DFT-PBEsol gives orthorhombic Cu4Nd3Ge4 (space group #71) a unit-cell volume of 400.4 Å³ and a number of atoms in the cell of 22.
optB86b-vdW gives orthorhombic AgTlS (space group #63) a unit cell volume (Z = 4) of 305.5 Å³.
DFT (r2SCAN) gives hexagonal RhLa (space group #194) a unit cell volume (4 atoms) of 99.04 Å³ and a volume per atom of 24.76 Å³.
DFT-PBEsol gives TiMoAs (space group P-62m) a volume of the conventional unit cell of 136.9 Å³ and a number of atoms in the cell of 9.
DFT (r2SCAN) gives HfZr2NiIr2Al3 (space group Amm2) a unit cell volume (Z = 2) of 300.8 Å³ and a volume per atom of 16.71 Å³.
DFT (r2SCAN) gives trigonal Sc2YS3 (space group #164) a unit cell volume (6 atoms) of 112.8 Å³ and a volume per atom of 18.80 Å³.
DFT (r2SCAN) predicts that orthorhombic Ni2TlCs3Te4 (space group #63) has a unit cell volume (Z = 4) of 1418 Å³.
DFT (r2SCAN) gives monoclinic Al2LaCaSi2 (space group #12) a cell volume V (12 atoms) of 273.4 Å³ and a volume per atom of 22.78 Å³.
MACE-MPA-0 (machine-learned potential) predicts that orthorhombic K2SiO3 (space group #36) has a volume of the unit cell (Z = 4) of 418.8 Å³ and a volume per atom of 17.45 Å³.
PET-MAD-S 1.6 (machine-learned potential) predicts that diamond-cubic Ge has a cell volume (8 atoms) of 184.0 Å³.
DFT-PBEsol predicts that NH4Br (space group Imm2) (remark: doubtful: two programs disagree under PBEsol) has a unit-cell volume of 170.5 Å³ and a number of formula units Z of 2.
DFT (r2SCAN) gives zinc-blende HgSe (space group #216) a unit cell volume (Z = 4) of 237.4 Å³.
DFT-PBEsol gives Mg4La3Ag4 (space group Immm) a unit cell volume of 531.5 Å³, a number of atoms in the cell of 22 and a volume per atom of 24.16 Å³.
GFN1-xTB (tight binding) gives trigonal AlIn2P2As (space group #156) a unit cell volume (6 atoms) of 147.2 Å³ and a volume per atom of 24.53 Å³.
rev-vdW-DF2 predicts that 1T-PtTe2 has a unit cell volume (Z = 1) of 78.88 Å³.
DFT-PBEsol gives orthorhombic GaIn4Te4Se (space group #44) a volume of the unit cell of 548.3 Å³ and a number of formula units Z of 2.
DFT (r2SCAN) predicts that tetragonal Nd4Si2O7Te2Se (space group #141) has a volume of the unit cell (128 atoms) of 2262 Å³ and a volume per atom of 17.67 Å³.
DFT-PBE gives monoclinic SnHfSr2O6 (space group #12) a unit cell volume (Z = 2) of 276.6 Å³.
DFT-PBEsol gives TiO2 (space group Fd-3m) a unit cell volume of 578.7 Å³ and a number of formula units Z of 8.
PET-OMat-S (machine-learned potential) gives orthorhombic Au2Ag (space group #71) a unit-cell volume of 107.3 Å³ and a number of formula units Z of 2.
hybrid DFT (HSE06) gives ScSF (space group Pnma) a unit cell volume (12 atoms) of 194.5 Å³.
rev-vdW-DF2 predicts that orthorhombic VInPb2O6 (space group #25) has a volume of the conventional unit cell (Z = 1) of 147.1 Å³.
r²SCAN+rVV10 gives monoclinic CoCsCl4 (space group #15) a unit cell volume (24 atoms) of 689.0 Å³.
r²SCAN+rVV10 predicts that monoclinic Be2MgCs2Se4 (space group #12) has a unit cell volume (18 atoms) of 452.3 Å³.
r²SCAN+U predicts that cubic MoTaBa2O6 (space group #225) has a volume of the unit cell (40 atoms) of 558.0 Å³.
hybrid DFT (HSE06) gives orthorhombic ordered Sr0.5Ba0.5Al (space group #38) a cell volume V of 293.0 Å³ and a number of atoms in the cell of 8.
DFT-PBE gives orthorhombic CoMoSi (space group #62) a unit-cell volume (12 atoms) of 151.4 Å³.
DFT (r2SCAN) predicts that Cu2CoSiS4 (space group Pmn21) has a conventional cell volume of 281.8 Å³ and a number of atoms in the cell of 16.
MACE-MPA-0 (machine-learned potential) predicts that orthorhombic GaMnAu4 (space group #65) has a volume of the unit cell (Z = 2) of 208.2 Å³.
r²SCAN+rVV10 gives tetragonal BeCsPS4 (space group #82) a unit cell volume of 352.2 Å³ and a number of formula units Z of 2.
DFT (r2SCAN) gives tetragonal Sn2Ca2GeP (space group #99) a unit-cell volume (Z = 1) of 160.2 Å³ and a volume per atom of 26.70 Å³.
DFT (r2SCAN) predicts that tetragonal Sn2Ca2AsP (space group #99) has a unit cell volume of 158.6 Å³, a number of formula units Z of 1 and a volume per atom of 26.43 Å³.